{"compound": "Ga2Zn7Ag2", "space_group": "C2/m, monoclinic", "method": "DFT (r2SCAN)", "hyperbolic bandwidth [eV]": 0.00, "average interband ε₂ between 800 and 2500 nm": 61}
{"compound": "Cs2Na2NpTe4", "space_group": "C2/m", "method": "r2SCAN+rVV10", "effective mass of electrons [m₀]": 5.90}
{"compound": "Cu2MgP2O8", "space_group": "P1, triclinic", "method": "DFT (r2SCAN)", "conduction-band effective mass at 8° from [10−1] [m₀]": 42}
{"compound": "C9H16O", "space_group": "P31, trigonal", "method": "hybrid DFT (HSE06)", "theoretical bandgap energy [eV]": 7.2}